Computed values

| crystal | symmetry | functional | second-order elastic constant C11 [GPa] | second-order elastic constant C12 [GPa] | second-order elastic constant C13 [GPa] | second-order elastic constant C22 [GPa] | second-order elastic constant C23 [GPa] | second-order elastic constant C33 [GPa] |
|---|---|---|---|---|---|---|---|---|
| Mn2(CO3)3 | P1 | r²SCAN+U | 70.0 | 37.5 | 25.0 | 50.9 | 21.9 | 54.1 |